Computed values

According to BLYP, Hf₂BSe MAX phase has a density of states N(E) averaged over approximately E_F ± 0.2 eV of 0.428 states/eV per atom.
At the BEEF-vdW level, the (11-20) IrCo₃Ni surface (space group R3m) (5.1 Å thick film) shows a density of states N(E) averaged over approximately E_F ± 0.2 eV of 1.306 states/eV per atom, a spin polarization near the Fermi level of -44.16 % and a maximum spin magnetic moment on a single atom of 1.880 Bohr magnetons.
According to optB88-vdW, the (010) Sn₃Si₆C surface (space group Imm2) (5.9 Å thick film) has a density of states N(E) averaged over approximately E_F ± 0.2 eV of 0.322 states/eV per atom.
According to PBEsol, the (100) surface of CaAg2Zn2 (space group I4/mmm) (4.1 Å film) (remark: doubtful) has a density of states N(E) averaged over approximately E_F ± 0.2 eV of 0.411 states/eV per atom.
At the HISS level, YSi₂ (space group P6/mmm) shows a density of states N(E) averaged over approximately E_F ± 0.2 eV of 0.508 states/eV per atom and an average band velocity magnitude at E_F of 8.376 10⁵ m/s.
At the MS0 level, Ba₂AuAg₃Ge₄ (space group P-4m2) (at a pressure of 6 GPa) shows a density of states N(E) averaged over approximately E_F ± 0.2 eV of 0.442 states/eV per atom.
At the LDA level, TaV₅C₄ (space group P4/m) shows a density of states N(E) averaged over approximately E_F ± 0.2 eV of 0.542 states/eV per atom.
At the MN15-L level, BaMgIn3 (space group I-4m2) (at 2 GPa) shows a density of states N(E) averaged over approximately E_F ± 0.2 eV of 0.321 states/eV per atom.
At the r2SCAN level, Hf₂RhCu₃ (space group P4mm) shows a density of states N(E) averaged over approximately E_F ± 0.2 eV of 0.455 states/eV per atom.
At the PBEsol level, MnFe2PtPd2 (space group C2/m) (on the lattice of MnFe2PtNi2) shows a density of states N(E) averaged over approximately E_F ± 0.2 eV of 0.983 states/eV per atom, a spin polarization near the Fermi level of 24.45 % and a maximum spin magnetic moment on a single atom of 2.875 Bohr magnetons.
At the HSEsol level, TaVNbRu (space group P4mm) (cell parameters taken from TaVMoRu) shows a density of states N(E) averaged over approximately E_F ± 0.2 eV of 0.414 states/eV per atom and an average band velocity magnitude at E_F of 5.708 10⁵ m/s.
At the HSE12 level, CaTiPd₂ (space group P4/mmm) (cell parameters taken from CaTiNi₂) shows a density of states N(E) averaged over approximately E_F ± 0.2 eV of 0.513 states/eV per atom.